{"compound": "orthorhombic SrSnO₃", "space_group": "No. 62", "method": "r²SCAN", "magnetic moment per formula unit [μB]": 0.00}
{"compound": "LuYCo₂Ge₄", "space_group": "No. 51", "method": "r²SCAN", "total spin moment [μB per formula unit]": 0.00}
{"compound": "CrP₄", "space_group": "No. 15", "method": "OFR2", "total spin moment [μB per formula unit]": 0.00}
{"compound": "orthorhombic GdMnO₃", "method": "r2SCAN+U", "net magnetic moment [μB per formula unit]": 3.0}
{"compound": "Na2IrO4", "space_group": "Pbca", "method": "HSE06", "remark": "the magnetic order is undecided", "total magnetic moment [μB/formula unit]": 0.00}
{"compound": "LiCu₂Bi₉", "space_group": "No. 156", "method": "r2SCAN+rVV10", "total magnetic moment [μB/formula unit]": 0.00}
{"compound": "Ca₂Sn₂Te₃Se", "space_group": "No. 11", "method": "r2SCAN+rVV10", "net magnetic moment [μB per formula unit]": 0.00}
{"compound": "Mg₂RuPtCu₄", "space_group": "No. 139", "method": "r²SCAN", "remark": "another spin order may be lower", "total spin moment per formula unit [μB]": 1.10}
{"compound": "In₂GaPS₂", "space_group": "No. 156", "method": "r2SCAN+rVV10", "total magnetic moment [μB/formula unit]": 0.00}
{"compound": "HfTiRu₂", "space_group": "No. 123", "method": "r²SCAN", "total magnetic moment [μB per formula unit]": 0.00}
{"compound": "NbV₂CrN₄", "space_group": "No. 65", "method": "LDA", "remark": "another spin order may be lower", "magnetic moment per formula unit [μB]": 1.62}
{"compound": "VCrAl₄", "space_group": "No. 5", "method": "r²SCAN", "total magnetic moment [μB per formula unit]": 0.00}